Calculations on hole-type charge carriers in NASICON-type BaZr₄(PO₄)₆ with r²SCAN+SOC (remark: The holes are so heavy that they may hop rather than move in bands, which the calculation assumes) yield a Seebeck coefficient (1e+18 cm⁻³ doping, 300 K) of 784 μV/K, a Seebeck coefficient (1e+19 cm⁻³ doping, 300 K) of 585 μV/K, a Seebeck coefficient (1e+20 cm⁻³ doping, 300 K) of 387 μV/K and a Seebeck coefficient (1e+21 cm⁻³ doping, 300 K) of 189 μV/K.

With r²SCAN+SOC, we obtain for holes in Ba8SrB6N12 [Pm-3m] a Seebeck coefficient (1e+18 cm⁻³ doping, 300 K) of 623 μV/K, a Seebeck coefficient (1e+19 cm⁻³ doping, 300 K) of 426 μV/K, a Seebeck coefficient (1e+20 cm⁻³ doping, 300 K) of 242 μV/K and a Seebeck coefficient (1e+21 cm⁻³ doping, 300 K) of 107 μV/K.

Calculations on free carriers (electrons) in AgMg₂GaS₄ [I4̄2m] with r²SCAN+SOC yield a Seebeck coefficient (1e+18 cm⁻³ doping, 300 K) of -314 μV/K, a Seebeck coefficient (1e+19 cm⁻³ doping, 300 K) of -137 μV/K and a Seebeck coefficient (1e+20 cm⁻³ doping, 300 K) of -37 μV/K.

With r²SCAN+SOC, we obtain for holes in MgHgSe2 [R3m] (remark: The undoped crystal's own electrons and holes change the coefficient by 10 μV/K or more up to 10¹⁸ per cm³ at 600 K and up to 10¹⁹ at 900 K, and the second set's often at heavier doping and lower temperature too. Those values, of which some even have their sign reversed, hang on the gap, and on giving electrons and holes the same relaxation time. r2SCAN usually makes a gap too narrow. HSE06 gives these bands a gap of 1.00 eV) a Seebeck coefficient (1e+18 cm⁻³ doping, 300 K) of 464 μV/K, a Seebeck coefficient (1e+19 cm⁻³ doping, 300 K) of 278 μV/K, a Seebeck coefficient (1e+20 cm⁻³ doping, 300 K) of 139 μV/K and a Seebeck coefficient (1e+21 cm⁻³ doping, 300 K) of 47 μV/K.

With r²SCAN+SOC, we obtain for electrons in HgCd2Se2S [Cmc21] (remark: The undoped crystal's own electrons and holes change the coefficient by 10 μV/K or more up to 10¹⁸ per cm³ at 900 K, and the second set's often at heavier doping and lower temperature too. Those values hang on the gap, and on giving electrons and holes the same relaxation time. r2SCAN usually makes a gap too narrow. HSE06 gives these bands a gap of 1.11 eV) a Seebeck coefficient (1e+18 cm⁻³ doping, 300 K) of -179 μV/K and a Seebeck coefficient (1e+19 cm⁻³ doping, 300 K) of -58 μV/K.

With HSE06+SOC, we obtain for free carriers (electrons) in CaZnPb [P6₃mc] a Seebeck coefficient (1e+18 cm⁻³ doping, 300 K) of -23 μV/K, a Seebeck coefficient (1e+19 cm⁻³ doping, 300 K) of -23 μV/K, a Seebeck coefficient (1e+20 cm⁻³ doping, 300 K) of -25 μV/K and a Seebeck coefficient (1e+21 cm⁻³ doping, 300 K) of -24 μV/K.

Calculations on holes in rock-salt NaF [Fm-3m] with r²SCAN+SOC (remark: The holes are so heavy that they may hop rather than move in bands, which the calculation assumes) yield a Seebeck coefficient (1e+18 cm⁻³ doping, 300 K) of 792 μV/K, a Seebeck coefficient (1e+19 cm⁻³ doping, 300 K) of 594 μV/K, a Seebeck coefficient (1e+20 cm⁻³ doping, 300 K) of 398 μV/K and a Seebeck coefficient (1e+21 cm⁻³ doping, 300 K) of 216 μV/K.

With HSE06+SOC, we obtain for hole-type charge carriers in ordered SrSe₀.₈S₀.₂ [I4/mmm] a Seebeck coefficient (1e+18 cm⁻³ doping, 300 K) of 482 μV/K, a Seebeck coefficient (1e+19 cm⁻³ doping, 300 K) of 290 μV/K, a Seebeck coefficient (1e+20 cm⁻³ doping, 300 K) of 122 μV/K and a Seebeck coefficient (1e+21 cm⁻³ doping, 300 K) of 36 μV/K.

With HSE06+SOC, we obtain for free carriers (electrons) in CuBeGaSe₃ [Cm] a Seebeck coefficient (1e+18 cm⁻³ doping, 300 K) of -281 μV/K, a Seebeck coefficient (1e+19 cm⁻³ doping, 300 K) of -127 μV/K and a Seebeck coefficient (1e+20 cm⁻³ doping, 300 K) of -73 μV/K.

With HSE06+SOC, we obtain for free carriers (electrons) in LaTa₃O₉ [Pnma] a Seebeck coefficient (1e+18 cm⁻³ doping, 300 K) of -675 μV/K, a Seebeck coefficient (1e+19 cm⁻³ doping, 300 K) of -476 μV/K, a Seebeck coefficient (1e+20 cm⁻³ doping, 300 K) of -278 μV/K and a Seebeck coefficient (1e+21 cm⁻³ doping, 300 K) of -79 μV/K.

Calculations on hole-type charge carriers in LiGaRh₄O₈ [F4̄3m] with r²SCAN+SOC (remark: The undoped crystal's own electrons and holes change the coefficient by 10 μV/K or more up to 10¹⁹ per cm³ at 900 K, and the second set's often at heavier doping and lower temperature too. Those values, of which some even have their sign reversed, hang on the gap, and on giving electrons and holes the same relaxation time. r2SCAN usually makes a gap too narrow. HSE06 gives these bands a gap of 2.67 eV; The holes are so heavy that they may hop rather than move in bands, which the calculation assumes) yield a Seebeck coefficient (1e+18 cm⁻³ doping, 300 K) of 770 μV/K, a Seebeck coefficient (1e+19 cm⁻³ doping, 300 K) of 571 μV/K, a Seebeck coefficient (1e+20 cm⁻³ doping, 300 K) of 375 μV/K and a Seebeck coefficient (1e+21 cm⁻³ doping, 300 K) of 195 μV/K.

With r²SCAN+SOC, we obtain for hole-type charge carriers in BaLaCuTeSe₂ [Cmcm] (remark: The undoped crystal's own electrons and holes change the coefficient by 10 μV/K or more up to 10¹⁸ per cm³ at 900 K, and the second set's often at heavier doping and lower temperature too. Those values hang on the gap, and on giving electrons and holes the same relaxation time. r2SCAN usually makes a gap too narrow. HSE06 gives these bands a gap of 1.56 eV) a Seebeck coefficient (1e+18 cm⁻³ doping, 300 K) of 481 μV/K, a Seebeck coefficient (1e+19 cm⁻³ doping, 300 K) of 288 μV/K, a Seebeck coefficient (1e+20 cm⁻³ doping, 300 K) of 128 μV/K and a Seebeck coefficient (1e+21 cm⁻³ doping, 300 K) of 38 μV/K.